First-principles data

Cs₃Li₂ScBr₈ [P-3m1] was studied in r2SCAN+rVV10, where its average Bader charge of Cs equals 0.86 e, its average Bader charge of Li equals 0.90 e, its average Bader charge of Sc equals 1.93 e and its average Bader charge of Br equals -0.79 e.
Li₄CoH₆ [P4/mnc] was studied in r2SCAN, where its average Bader charge of Li equals 0.88 e, its average Bader charge of Co equals 0.15 e and its average Bader charge of H equals -0.61 e.
Within r2SCAN, SrNiZn₂ [Cmcm] is found to have an average Bader charge of Sr of 1.31 e, an average Bader charge of Ni of -0.70 e and an average Bader charge of Zn of -0.30 e.
Within r2SCAN+rVV10, K3NdTb2S6 [C2/m] is found to have an average Bader charge of K of 0.80 e, an average Bader charge of Nd of 1.96 e, an average Bader charge of Tb of 1.96 e and an average Bader charge of S of -1.38 e.
Within r2SCAN+U+rVV10, K₂Ti₃Cl₉ [P-1] is found to have an average Bader charge of K of 0.87 e, an average Bader charge of Ti of 1.57 e and an average Bader charge of Cl of -0.72 e.
MgPd8As2 [Cm] was studied in r2SCAN, where its average Bader charge of Mg equals 1.61 e, its average Bader charge of Pd equals -0.25 e and its average Bader charge of As equals 0.21 e.
Sc₂Sn₃ [Fdd2] was studied in r2SCAN, where its average Bader charge of Sc equals 1.40 e and its average Bader charge of Sn equals -0.93 e.
Within r2SCAN, SrCu₂Sb₂ [I4/mmm] is found to have an average Bader charge of Sr of 1.43 e, an average Bader charge of Cu of -0.05 e and an average Bader charge of Sb of -0.67 e.
Within r2SCAN+rVV10, RbAgAu₂S₂ [C2/m] is found to have an average Bader charge of Rb of 0.84 e, an average Bader charge of Ag of 0.33 e, an average Bader charge of Au of -0.02 e and an average Bader charge of S of -0.56 e.
Li₃PaPu₂Se₆ [C2/m] was studied in r2SCAN, where its average Bader charge of Li equals 0.91 e, its average Bader charge of Pa equals 2.05 e, its average Bader charge of Pu equals 1.60 e and its average Bader charge of Se equals -1.33 e.
La₂AlGe [P2₁/m] was studied in r2SCAN, where its average Bader charge of La equals 1.22 e, its average Bader charge of Al equals -0.40 e and its average Bader charge of Ge equals -2.04 e.
Within r2SCAN, A15 niobium-germanium is found to have an average Bader charge of Nb of 0.39 e and an average Bader charge of Ge of -1.17 e.
Within r2SCAN+U, PbFeZr(PO₄)₃ [R3c] is found to have an average Bader charge of Pb of 1.53 e, an average Bader charge of Fe of 2.08 e, an average Bader charge of Zr of 2.82 e, an average Bader charge of P of 3.90 e and an average Bader charge of O of -1.51 e.
Tl₂TeO₂F₄ [C2/m] was studied in r2SCAN+rVV10, where its average Bader charge of Tl equals 0.88 e, its average Bader charge of Te equals 3.52 e, its average Bader charge of O equals -1.15 e and its average Bader charge of F equals -0.74 e.
K2C5O9N8 [P-1] was studied in r2SCAN, where its average Bader charge of K equals 0.91 e, its average Bader charge of C equals 0.98 e, its average Bader charge of O equals -0.54 e and its average Bader charge of N equals -0.23 e.
Y6BiSb2Te3 [C2/m] was studied in r2SCAN+rVV10, where its average Bader charge of Y equals 1.69 e, its average Bader charge of Bi equals -1.77 e, its average Bader charge of Sb equals -1.90 e and its average Bader charge of Te equals -1.52 e.
RaGe₇P₁₂ [R-3] was studied in r2SCAN, where its average Bader charge of Ra equals 1.53 e, its average Bader charge of Ge equals 0.57 e and its average Bader charge of P equals -0.46 e.
Within r2SCAN, Rh5Zn4Sn [P4/mmm] is found to have an average Bader charge of Rh of -0.54 e, an average Bader charge of Zn of 0.46 e and an average Bader charge of Sn of 0.84 e.
Within r2SCAN, Ti5VRu6 [Immm] is found to have an average Bader charge of Ti of 1.45 e, an average Bader charge of V of 1.09 e and an average Bader charge of Ru of -1.39 e.
Cs₂TlAcCl₆ [P2₁/c] was studied in r2SCAN+rVV10, where its average Bader charge of Cs equals 0.88 e, its average Bader charge of Tl equals 0.75 e, its average Bader charge of Ac equals 2.24 e and its average Bader charge of Cl equals -0.79 e.
Within r2SCAN, CrCoNiGa [F-43m] is found to have an average Bader charge of Cr of 0.74 e, an average Bader charge of Co of -0.36 e, an average Bader charge of Ni of -0.56 e and an average Bader charge of Ga of 0.18 e.
Mn₂FeIr₉ [P4/mmm] was studied in r2SCAN, where its average Bader charge of Mn equals 1.03 e, its average Bader charge of Fe equals 0.91 e and its average Bader charge of Ir equals -0.33 e.
Within r2SCAN, TiMoGe [Pmmn] is found to have an average Bader charge of Ti of 1.27 e, an average Bader charge of Mo of 0.01 e and an average Bader charge of Ge of -1.28 e.
Within r2SCAN, Ba2Pt6GaAl [R-3m] is found to have an average Bader charge of Ba of 1.38 e, an average Bader charge of Pt of -0.91 e, an average Bader charge of Ga of 0.65 e and an average Bader charge of Al of 2.05 e.